First-principles data

Al11Ti5 [P4mm], [110] axis strained uniaxially by +3.6% by SCAN → DOS within ~0.4 eV of EF 0.453 states/eV per atom